{"compound": "Cd₂PCl", "system": "sheet, two layers, turned 180°, Cd over Cl", "method": "SevenNet-0+D3(BJ) (machine-learned potential)", "interlayer binding energy E_b of the two sheets [J/m2]": 0.209}
{"compound": "ZrSSe", "system": "sheet, two layers, turned 180°, S over S", "method": "PBE+D3(BJ)", "interlayer binding energy E_b of the two sheets [J/m2]": 0.376}
{"compound": "InSbSe2Te", "system": "sheet, two layers, parallel, Te over Se", "method": "PET-OMat-S+D3(BJ) (machine-learned potential)", "interlayer binding energy E_b of the two sheets [J/m2]": 0.241}
{"compound": "MgI2", "system": "sheet, two layers, parallel, I over a deeper I", "method": "PET-MAD-S 1.6+D3(BJ) (machine-learned potential)", "interlayer binding energy E_b of the two sheets [J/m2]": 0.190}
{"compound": "BP", "system": "sheet, two layers, turned 180°, B over a hollow", "method": "rev-vdW-DF2", "interlayer binding energy E_b of the two sheets [J/m2]": 0.253}
{"compound": "yttrium monochloride (YCl)", "system": "sheet, two layers, turned 180°, Cl over Y", "method": "vdW-DF2", "interlayer binding energy E_b of the two sheets [J/m2]": 0.299}
{"compound": "indium(II) selenide (InSe)", "system": "sheet, two layers, turned 180°, Se over Se", "method": "PET-OMat-S+D3(BJ) (machine-learned potential)", "interlayer binding energy E_b of the two sheets [J/m2]": 0.190}
{"compound": "gallium(II) telluride (GaTe)", "system": "sheet, two layers, parallel, Te over Te", "method": "PET-OMat-S+D3(BJ) (machine-learned potential)", "interlayer binding energy E_b of the two sheets [J/m2]": 0.176}
{"compound": "tungsten disulphide (WS₂)", "system": "sheet, two layers, turned 180°, S over W", "method": "LDA", "interlayer binding energy E_b of the two sheets [J/m2]": 0.204}
{"compound": "zirconium(IV) sulfide (ZrS₂)", "system": "sheet, two layers, turned 180°, S over S", "method": "PET-OMat-S+D3(BJ) (machine-learned potential)", "interlayer binding energy E_b of the two sheets [J/m2]": 0.253}
{"compound": "InGaSe₂", "system": "sheet, two layers, parallel, Se over Ga", "method": "PET-OMAD-S+D3(BJ) (machine-learned potential)", "interlayer binding energy E_b of the two sheets [J/m2]": 0.479}
{"compound": "InGaS₂", "system": "sheet, two layers, turned 180°, S over a hollow", "method": "PBE+D3(BJ)", "interlayer binding energy E_b of the two sheets [J/m2]": 0.283}
{"compound": "bismuth trisulfide (Bi₂S₃)", "system": "sheet, two layers, turned 180°, S over S", "method": "r2SCAN+D4", "interlayer binding energy E_b of the two sheets [J/m2]": 0.128}
{"compound": "Si3H", "system": "sheet, two layers, turned 180°, H over H", "method": "rev-vdW-DF2", "interlayer binding energy E_b of the two sheets [J/m2]": 0.054}
{"compound": "MoSSe", "system": "sheet, two layers, turned 180°, S over Mo", "method": "LDA", "interlayer binding energy E_b of the two sheets [J/m2]": 0.327}
{"compound": "InTe", "system": "sheet, two layers, turned 180°, Te over In", "method": "PBE+D3(BJ)", "interlayer binding energy E_b of the two sheets [J/m2]": 0.300}
{"compound": "gallium monosulfide (GaS)", "system": "sheet, two layers, parallel, S over S", "method": "PBE+D3(BJ)", "interlayer binding energy E_b of the two sheets [J/m2]": 0.187}
{"compound": "In₂SeS", "system": "sheet, two layers, parallel, S over a hollow", "method": "r2SCAN+D3(BJ)", "interlayer binding energy E_b of the two sheets [J/m2]": 0.250}
{"compound": "Bi₂Te₂Se", "system": "sheet, two layers, turned 180°, Te over Te", "method": "PBE+D3(BJ)", "interlayer binding energy E_b of the two sheets [J/m2]": 0.229}
{"compound": "Cd₂AsI", "system": "sheet, two layers, parallel, I over As", "method": "PET-OMat-S+D3(BJ) (machine-learned potential)", "interlayer binding energy E_b of the two sheets [J/m2]": 0.190}
{"compound": "SbGaSe₂S", "system": "sheet, two layers, turned 180°, Se over Sb", "method": "PBE+D3(BJ)", "interlayer binding energy E_b of the two sheets [J/m2]": 0.344}